Bi2TeS2 in R-3m, (0001) surface by r²SCAN+rVV10 → VBM depth below vacuum 6.37 eV
ordered CuGaSe1.5S0.5(1 1 -1) surface in C2, no. 5, terminated by Cu over GaSe2, from the bulk band edges by r²SCAN → VBM depth below vacuum 5.09 eV
Tm2MgSe4(1 0 0) surface in Fd-3m, no. 227, terminated by a half-occupied layer of Mg over Tm2Se4, from the bulk band edges by r²SCAN+rVV10 (remark: 4f levels left out) → VBM depth below vacuum 5.70 eV
BaSr2CaSb2O in I4mm, (100) surface, 4.9 Å film by r²SCAN → VBM depth below vacuum 2.57 eV
PbIn2S4(1 0 0) surface in Pnma, no. 62, terminated by S over In, from the bulk band edges by r²SCAN → VBM depth below vacuum 6.67 eV
Cu2Nb8O21 in C2/m, (110) surface, ending in O over O and CuNb, from the bulk band edges by r²SCAN → VBM depth below vacuum 5.59 eV
CH3O3PSn (tin(II) methylphosphonate) in P21/c, no. 14, (0 1 0) surface plane, terminated by H over H and C, from the bulk band edges by HSE06 → VBM depth below vacuum 6.23 eV
Sr2TiMoO6(1 1 0) surface in C2/m, no. 12, terminated by Ti over O, from the bulk band edges by r²SCAN+U → VBM depth below vacuum 4.42 eV
Sr2Hf3O8(1 1 0) surface in C2/m, no. 12, terminated by O over O and Sr, from the bulk band edges by HSE06 → VBM depth below vacuum 6.88 eV
LiNi2Fe3O4(BO3)2 in Pbam, (201) surface by r²SCAN+U → VBM depth below vacuum 5.44 eV
CsAuH3(1 0 0) surface in I4/mmm, no. 139, thickness t = 9.3 Å by r²SCAN → VBM depth below vacuum 5.47 eV
AgOCN in P21/m, (100) surface, ending in O over C, from the bulk band edges by HSE06 → VBM depth below vacuum 6.96 eV